First-principles data

CdCu2SSeSiTe2 [Cm, no. 8] | PET-OMAD-S (machine-learned potential) | frequency of the lowest Γ-point optical mode (negative values denote imaginary frequencies): 40.86 cm-1
Ag2CdGeSe2Te2 [P1] | PET-MAD-S 1.6 (machine-learned potential) | frequency of the lowest Γ-point optical mode (negative values denote imaginary frequencies): 15.43 cm-1